{"formula": "amorphous Si42.86N57.14 (at.%)", "case": "Bi_{Si}, site average", "xc": "r²SCAN", "remark": "the same calculation in HSE06 failed its lab check in oxides; a learned potential made the glass", "(0/+1) charge transition level above the VBM [eV]": 0.13, "(-1/0) charge transition level above the VBM [eV]": 0.69, "(-2/-1) charge transition level above the VBM [eV]": 2.77, "(-1/+1) charge transition level above the VBM [eV]": 0.41}
{"formula": "CsBaVS4", "sg": "#62", "xc": "r2SCAN+rVV10 and r2SCAN", "electron Fröhlich parameter α_e": 4.69, "binding energy of the electron polaron [meV]": 89, "α_h": 3.79, "polaronic binding energy of a hole [meV]": 72, "polaron-renormalized hole effective mass [m₀]": 4.1}
{"formula": "Tb4OsBr4", "sg": "#15", "case": "recoil-free γ-ray resonance absorption by osmium-189", "xc": "r2SCAN+rVV10", "Os Mössbauer isomer shift with respect to the ¹⁸⁹Ir source [mm/s]": -1.53}
{"formula": "RhPt7Bi2Sb2", "sg": "#139", "xc": "r²SCAN", "rhodium electric field gradient (V_zz) [×10²¹ V/m²]": 3.29, "EFG asymmetry parameter η at the Rh site": 0.00, "bismuth electric field gradient (V_zz) [×10²¹ V/m²]": -12.3, "EFG asymmetry parameter η at the Bi site": 0.00, "absolute value of the nuclear quadrupole coupling constant of bismuth [MHz]": 126, "highest ν_NQR(Bi) [MHz]": 20.9}
{"formula": "Ni16GeP5", "sg": "P-1", "xc": "r²SCAN", "germanium electric field gradient (V_zz) [×10²¹ V/m²]": 6.10, "EFG asymmetry parameter η at the Ge site": 0.37, "absolute value of the nuclear quadrupole coupling constant of germanium [MHz]": 28.9, "highest ν_NQR(Ge) [MHz]": 4.76}
{"formula": "Li3GdI2Br4", "sg": "C2", "xc": "r2SCAN+rVV10", "size of the spin moment per gadolinium atom with spin-orbit interaction included [Bohr magnetons]": 6.95, "total m_s (with SOC) [μB per formula unit]": 6.98}
{"formula": "ordered PbSe0.5Te0.5", "case": "free-standing 2D crystal", "xc": "HSE", "remark": "doubtful", "E_vac − E_CBM [eV]": 3.23}
{"formula": "Pt2AuGa4", "sg": "#12", "xc": "r²SCAN", "second-order elastic constant C46 [GPa]": 4.9}
{"formula": "Ca3Co2Ge7", "sg": "#65", "xc": "r²SCAN", "unscreened Drude ħω_p [eV]": 3.76, "lowest principal unscreened plasma frequency [eV]": 2.18, "lowest-energy plasmon [eV]": 15.94, "plasmonic figure of merit −ε′/ε″ at 633 nm": 0.01, "opaque-surface solar absorptance α_sol [%]": 41, "visible light transmittance of a 10 nm film [%]": 28}
{"formula": "Ba2CdPuS5", "sg": "#36", "xc": "r2SCAN+rVV10", "centre of gravity of the occupied Pu 5f states with respect to the top of the valence band [eV]": -1.24, "S 3p orbital occupancy per atom": 5.0, "centre of gravity of the occupied S 3p states with respect to the top of the valence band [eV]": -1.70}
{"formula": "amorphous 74.4TiO2·14.4SiO2·7.2Y2O3·3.9Ta2O5", "xc": "r2SCAN with HSE06's shift", "remark": "a learned potential made the glass", "computed optical band gap (Tauc) [eV]": 4.144, "n at 633 nm": 2.185}
{"formula": "Nb2B5(001) slab", "sg": "#15", "xc": "r²SCAN", "surface energy σ [J/m2]": 1.43}
{"formula": "ordered SrGa1.5Al0.5", "sg": "#69", "xc": "r²SCAN", "Bader partial charge averaged over Sr sites [e]": 1.38, "Bader partial charge averaged over Ga sites [e]": -1.12, "Bader partial charge averaged over Al sites [e]": 0.60}
{"formula": "LiScO2 (lithium scandate)", "sg": "#141", "case": "(001) slab", "xc": "r²SCAN", "surface ionization potential [eV]": 5.02}
{"formula": "CuInSeS", "sg": "#9", "xc": "HSE", "cell volume per atom [Å³ per atom]": 23.1}
{"formula": "tetragonal MoO2 (100)/Ca3WO6 (10-1)", "xc": "r2SCAN+rVV10", "remark": "this method failed a lab check: work of separation", "work of separation [J/m2]": 1.89}
{"formula": "Al2Sn3N4", "sg": "#160", "xc": "r2SCAN+rVV10", "theoretical density [g/cc]": 5.96, "decomposition energy ΔE_d (compound minus competing phases) [meV per atom]": 88, "E_coh [eV/atom]": 4.79, "density of states at the Fermi level [per eV per atom]": 0.11}
{"formula": "As2Se2S", "sg": "#12", "xc": "r2SCAN with spin–orbit coupling", "remark": "The undoped crystal's own electrons and holes change the coefficient by 10 μV/K or more up to 10¹⁸ per cm³ at 600 K and up to 10¹⁹ at 900 K, and the second set's often at heavier doping and lower temperature too. Those values, of which some even have their sign reversed, hang on the gap, and on giving electrons and holes the same relaxation time. r2SCAN usually makes a gap too narrow. HSE06 gives these bands a gap of 1.08 eV", "intrinsic S(600 K) along the σ_max axis [μV/K]": -365, "intrinsic S(900 K) along the σ_max axis [μV/K]": -297, "undoped Seebeck coefficient along the second-best conducting direction at 600 K [μV/K]": -425, "undoped Seebeck coefficient along the second-best conducting direction at 900 K [μV/K]": -272, "intrinsic thermopower along the third most conductive direction at 600 K [μV/K]": 121, "intrinsic thermopower along the third most conductive direction at 900 K [μV/K]": 68}
{"formula": "Ca3ZnAl3Ge2", "sg": "#189", "xc": "r²SCAN", "formation energy from the elements [eV/atom]": -0.52}
{"formula": "Cu2HgSiSeS3", "sg": "#8", "xc": "MS2", "remark": "doubtful: it includes the strain energy of another functional's geometry", "mixing enthalpy with respect to I-42m Cu2HgSiS4 and I-42m Cu2HgSiSe4 [meV per atom]": 3.609}
{"formula": "ZrNi5Si", "sg": "P4/mmm", "xc": "r²SCAN", "spectral reflectance R(λ) at 450 nm [%]": 59, "spectral reflectance R(λ) at 550 nm [%]": 63, "spectral reflectance R(λ) at 633 nm [%]": 63, "spectral reflectance R(λ) at 650 nm [%]": 64}
{"formula": "K2Na2W3MoO12", "sg": "#38", "xc": "r2SCAN+U", "density of states at the Fermi level [per eV per atom]": 0.059}
{"formula": "ScZr2Co3", "sg": "P4/mmm", "xc": "r²SCAN", "imaginary part of the interband dielectric function at 3 eV": 18, "imaginary part of the interband dielectric function at 5 eV": 11}
{"formula": "Y3Se", "sg": "#166", "xc": "r2SCAN+rVV10", "largest sphere-integrated spin magnetic moment [Bohr magnetons]": 0.56}
{"formula": "Sc3Mo4", "sg": "I4/mmm", "xc": "r²SCAN", "Re(ε) at 633 nm": 4.7, "imaginary part of the dielectric function at 633 nm": 25}
{"formula": "YSi2 (yttrium disilicide)", "sg": "#191", "case": "Si vacancy (Va_{Si}) diffusion, path: the easiest", "xc": "r2SCAN on a learned potential's paths", "diffusion barrier [eV]": 0.25}
{"formula": "CuIn2PSe2", "sg": "#119", "xc": "HSE", "cell volume per atom [Å³ per atom]": 25.1}
{"formula": "Ba2SrWO6(100) slab", "sg": "#87", "case": "O-terminated, with O and Ba2SrWO2 beneath", "xc": "r²SCAN", "change in distance of the outermost O atoms from the slab midplane on relaxation [Å]": -0.35}
{"formula": "CaNiAl4", "sg": "#51", "xc": "r²SCAN", "formation energy from the elements [eV/atom]": -0.45}
{"formula": "RuNi8(110) slab", "sg": "#139", "case": "10.5 Å thin film", "xc": "GGA-PBEsol", "magnetic moment [μ_B/atom]": 0.54}
{"formula": "Rb2VCl5", "sg": "#42", "xc": "HSE", "computed minimum direct band gap [eV]": 3.03}
{"formula": "Cd3Hg2Se2Te3", "sg": "#8", "case": "+1.6% (001) biaxial strain", "xc": "MACE-MPA-0 (machine-learned potential)", "cell volume per atom [Å³ per atom]": 35.1}